| formula | symmetry | theory | result |
|---|---|---|---|
| La4SnBi2Se | P2/m | r²SCAN+rVV10 | stiffness coefficient c44 45.5 GPa; stiffness coefficient c55 45.7 GPa; stiffness coefficient c66 33.1 GPa; stiffness coefficient c15 -20.0 GPa; stiffness coefficient c25 18.4 GPa; stiffness coefficient c35 -1.2 GPa |
| Cr4OF11 | P1 | r²SCAN+U | stiffness coefficient c11 103 GPa; stiffness coefficient c12 17.3 GPa; stiffness coefficient c13 14.7 GPa; stiffness coefficient c22 153 GPa; stiffness coefficient c23 47.9 GPa; stiffness coefficient c33 82.9 GPa |
| orthorhombic ZrTi2Co intermetallic | #63 | DFT-r2SCAN | stiffness coefficient c11 166 GPa; stiffness coefficient c12 110 GPa; stiffness coefficient c13 92.4 GPa; stiffness coefficient c22 224 GPa; stiffness coefficient c23 79.8 GPa; stiffness coefficient c33 186 GPa |
| monoclinic La4C5Cl2 | #12 | DFT-r2SCAN | stiffness coefficient c44 34.8 GPa; stiffness coefficient c55 44.2 GPa; stiffness coefficient c66 24.7 GPa; stiffness coefficient c15 -34.9 GPa; stiffness coefficient c25 16.1 GPa; stiffness coefficient c35 -7.0 GPa |
| monoclinic rubidium vanadium bromide RbV2Br6 | #12 | r²SCAN+U+rVV10 | stiffness coefficient c44 8.2 GPa; stiffness coefficient c55 8.6 GPa; stiffness coefficient c66 12.4 GPa; stiffness coefficient c15 4.7 GPa; stiffness coefficient c25 -3.9 GPa; stiffness coefficient c35 -0.4 GPa |
| Mo2SbS2 | P21/m | DFT-r2SCAN | stiffness coefficient c44 64.3 GPa; stiffness coefficient c55 43.6 GPa; stiffness coefficient c66 58.1 GPa; stiffness coefficient c15 7.6 GPa; stiffness coefficient c25 -2.2 GPa; stiffness coefficient c35 19.7 GPa |
| triclinic Zn4Ga5Al intermetallic | #2 | DFT-r2SCAN | stiffness coefficient c45 -10.1 GPa; stiffness coefficient c46 8.3 GPa; stiffness coefficient c56 -7.2 GPa |
| monoclinic magnesium hydrogen selenite | #14 | DFT-r2SCAN | stiffness coefficient c44 45.1 GPa; stiffness coefficient c55 38.5 GPa; stiffness coefficient c66 21.5 GPa; stiffness coefficient c15 2.0 GPa; stiffness coefficient c25 -3.9 GPa; stiffness coefficient c35 1.2 GPa |